Computed values

1. trigonal InCu2LaO4 (P-3m1, No. 164): r2SCAN G 23.8 GPa, Young's modulus E 66.7 GPa, Poisson coefficient 0.40, calculated density 5.76 g/cm³, bulk modulus B 111 GPa, universal elastic anisotropy (A_U) 2.9
2. cubic Sc2O3 (100)/cubic GeTe (100) interface: r²SCAN+rVV10 with HSE06 band edges valence band offset E_v(film) − E_v(substrate) -3.88 eV, conduction band offset E_c(film) − E_c(substrate) 1.53 eV
3. rhombohedral TaLi7O6 (R3, No. 146): r2SCAN (remark: signs depend on the cell's orientation) second-order nonlinear coefficient d22 -1.04 pm/V, second-order nonlinear coefficient d31 0.17 pm/V, second-order nonlinear coefficient d11 -0.12 pm/V, second-order nonlinear coefficient d33 -0.10 pm/V
4. rhombohedral UPa3K4N8 (R-3m, No. 166): r2SCAN electron effective mass m* 8.70 m0
5. triclinic SnCoF4 (P-1, No. 2): HSE06 optical permittivity ε_opt 3.05, refractive index 1.75, optical birefringence 0.091, below-gap reflectance 0.074, electronic polarizability 8.03 Å³ per formula unit
6. MgMnC2O6 (R-3), -1.5% biaxial strain in the (10-10) plane: HSE06 magnetization M 0.50 μ_B/atom
7. B6O (R-3m), at 300 K: r2SCAN median free path ℓ of the phonons that carry heat 740 nm, median group speed of heat-conducting phonon modes 8.3 km s⁻¹, median τ of heat-carrying phonons 80 ps
8. triclinic C11H15N5S (P-1, No. 2): r²SCAN+rVV10 bulk modulus 15 GPa
9. tetragonal IrNi9Co2 (P4/mmm, No. 123): r2SCAN average volume per atom 11.0 Å³ per atom
10. claudetite (As2O3): r²SCAN+rVV10 shifted to the HSE06 gap direct absorption edge (α = 1 μm⁻¹) 4.21 eV, calculated absorption onset energy minus bandgap 0.24 eV, direct absorption edge (α = 10 μm⁻¹) 4.66 eV, direct absorption coefficient at 589 nm 0.00 per μm, ideal solar cell efficiency for a 0.5 μm thick absorber with direct absorption only 0.0 %
11. SnSe (111) (Cmcm)/rhombohedral InBO3 (10-14) stack: r²SCAN+rVV10 work of separation W_sep 0.93 J m-2, shortest film–substrate distance 2.20 Å
12. orthorhombic InBPAs (Pmm2, No. 25): LDA lowest optical phonon frequency at Γ (imaginary shown as negative) 87.38 cm^-1
13. monoclinic La6Ge2AsSe3 (C2/m, No. 12): r²SCAN+rVV10 plasma energy ħω_p 2.67 eV, √⟨v_F²⟩ 5.94 ×10⁵ m/s, electrical resistivity times electron MFP 41.8 ×10⁻¹⁶ Ω m², minimum plasma frequency 2.39 eV, plasma frequency along the direction where it is highest 2.85 eV, product of resistivity and electron mean free path along the most favourable axis 37.0 ×10⁻¹⁶ Ω m²
14. trigonal ordered Ta0.5Nb0.5SiC2 (P3m1, No. 156): PBEsol elastic stiffness c44 43.19 GPa, ν_H 0.329, longitudinal sound speed in the polycrystalline material 7.021 km s⁻¹, aggregate shear-wave velocity V_S 3.545 km s⁻¹, Debye temperature from elastic wave velocities 514.7 K
15. trigonal TaTiCN (P31m, No. 157): HSEsol density of states within about 0.4 eV of the Fermi energy 0.278 states/eV per atom
16. triclinic Nb5Ba6S17 (P1, No. 1): r²SCAN+rVV10 formation energy relative to the convex hull 24 meV per atom, crystal binding energy relative to isolated atoms 5.31 eV/atom, calculated density 4.43 g/cm³
17. orthorhombic perovskite HfSrO3 (Pnma, No. 62): r2SCAN bulk modulus 167 GPa
18. Ti2AgAl3 (R-3m): PBEsol+DMFT largest paramagnetic-state d-shell local moment at long times 0.433 μ_B, maximum equal-time d-shell moment 1.706 μ_B, QP mass enhancement 1.351
19. cubic Ca2Sb2O7 (Fd-3m, No. 227): HSE06 calculated energy band gap 1.44 eV; vs lab value: Ca2Sb2O7 (Imma): band gap 4.02 eV
20. trigonal ordered PtSe1.5Te0.5 (P3m1, No. 156), under 2 GPa: rVV10 lowest optical phonon frequency at Γ (imaginary shown as negative) 40.43 cm^-1
21. orthorhombic Rh2SrGe (Cmcm, No. 63): r2SCAN interband ε_2 at 3 eV 13, interband ε_2 at 5 eV 4.8
22. Zr6TiIn5 (P2/m): r2SCAN zz component of the Ti electric-field-gradient tensor in its principal axis system 1.46 ×10²¹ V/m², Ti-site field-gradient asymmetry parameter 0.89, absolute value of the nuclear quadrupole coupling constant of titanium 8.75 MHz, highest nuclear quadrupole resonance frequency of titanium 1.72 MHz
23. spinel Mn2ZnO4: HSE06 calculated lowest direct bandgap 3.18 eV, calculated density 5.25 g/cm³, energy relative to competing phases -23 meV per atom; vs lab value: band gap 1.7 eV (spinel, p-type), density 5.2 g/cm³ (hetaerolite)
24. tetragonal ZnPtSr (P4/nmm, No. 129): PET-MAD-S 1.6 (machine-learned potential) average volume per atom 23.0 Å³ per atom